First-principles data

| formula | space group | system | functional | result |
|---|---|---|---|---|
| Be₂NbB₂ | I4/mmm | - | PBEsol, harmonic | ratio of upper to lower edge frequency of the lowest phonon band gap (PBEsol, 1 if no gap) 1.56; zero-point vibrational energy calculated with PBEsol 90.7 meV atom⁻¹; phonon entropy at 298 K calculated with the PBEsol functional 56.5 J/(mol K) |
| NbScCa₂O₆ | R3 | - | r2SCAN, harmonic | r2SCAN first phonon gap ω_top/ω_bottom (no gap = 1) 1.04; zero-point vibrational energy (ZPVE) from the r2SCAN meta-GGA 63.5 meV atom⁻¹; r²SCAN-calculated S_vib at 298 K 191 J/(mol K) |
| CaHg | R-3m | - | PET-OMAD-S (machine-learned potential) | direction-averaged CLTE at 300 K 23.84 ×10⁻⁶ K⁻¹; Gruneisen gamma at 300 K 1.774; constant-pressure heat capacity at 300 K 50.56 J/(mol K); entropy at 298.15 K 96.50 J/(mol K) |
| GaNi | P2₁3 | - | PBEsol, quasi-harmonic to first order, at constant pressure, with the electrons' part, if any | Cp at 300 K (PBEsol) 48.2 J/(mol K) |
| SnPdTl₂Se₄ | I4/mcm | element: Tl | r2SCAN+rVV10, harmonic | r2SCAN first phonon gap ω_top/ω_bottom (no gap = 1) 1.21; zero-point vibrational energy (ZPVE) from the r2SCAN meta-GGA 20.7 meV atom⁻¹; r²SCAN-calculated S_vib at 298 K 377.6 J/(mol K); centroid of the Tl-projected phonon DOS calculated with r2SCAN 40 cm⁻¹; Tl-sublattice mean force constant at the r2SCAN level 24 N/m; single-axis r.m.s. atomic displacement √⟨u²⟩ of Tl at T = 0 K (r2SCAN meta-GGA) 0.0492 Å |
| Ru₂YSi₂ | I4/mmm | - | PET-OMat, quasi-harmonic to first order, at constant pressure, on a structure that the potential relaxed and DFT didn't | Cp at 300 K (MLIP) 111.5 J/(mol K) |
| NaCu3V4O12 | Im-3 | - | PBEsol+DMFT at 600 K | relative DMFT spectral weight of the magnetic ions at the poorer gap edge (taken as 0 for no gap or a gap set by a wide band) 0.0 %; electronic heat capacity coefficient by DMFT 90 mJ/(mol K²) |
| Gd2IrPtH4 | Amm2 | element: H | a learned potential, harmonic, on a structure that the potential relaxed and DFT didn't | first phononic band gap edge ratio from a machine-learned interatomic potential (upper/lower, 1 when there is no gap) 5.09; zero-point energy from a machine-learned potential 121.1 meV atom⁻¹; vibrational entropy at 298 K from a machine-learning potential 176.8 J/(mol K); H phonon band center (MLIP) 1192 cm⁻¹; MLIP-predicted per-axis RMS thermal displacement of H atoms at 298 K 0.139 Å |
| BeLaC₅ | Amm2 | - | a learned potential, quasi-harmonic to first order, at constant pressure, on a structure that the potential relaxed and DFT didn't | Cp at 300 K (MLIP) 91.0 J/(mol K) |
| K2ZrO3 | C2/m | - | PBEsol, harmonic | ratio of upper to lower edge frequency of the lowest phonon band gap (PBEsol, 1 if no gap) 1; zero-point vibrational energy calculated with PBEsol 51.0 meV atom⁻¹; phonon entropy at 298 K calculated with the PBEsol functional 145.8 J/(mol K); harmonic Cv(298 K) from PBEsol 126.6 J/(mol K) |
| AlCuRu | F4̄3m | - | DFT-PBEsol | lowest optical phonon frequency at Γ (imaginary shown as negative) 221.6 cm⁻¹; direction-averaged CLTE at 300 K 9.573 ×10⁻⁶ K⁻¹; Gruneisen gamma at 300 K 1.789; constant-pressure heat capacity at 300 K 69.51 J/(mol K); entropy at 298.15 K 95.55 J/(mol K) |
| Cu₂₆Y | Fm3̄m | - | r2SCAN, harmonic | r2SCAN first phonon gap ω_top/ω_bottom (no gap = 1) 1; zero-point vibrational energy (ZPVE) from the r2SCAN meta-GGA 29.8 meV atom⁻¹; r²SCAN-calculated S_vib at 298 K 907 J/(mol K) |